[TASK] In4GeSb2Te (I-42m): calculated VBM–CBM gap = 0.48 eV
[HSE06] Ga2MnBr2Cl6 (C2/m): calculated VBM–CBM gap = 4.76 eV